DFT results

* Sc<sub>5</sub>Sb<sub>3</sub> (Pnma, no. 62): r2SCAN+rVV10 unit cell volume 737.6 Å³, number of atoms in the cell 32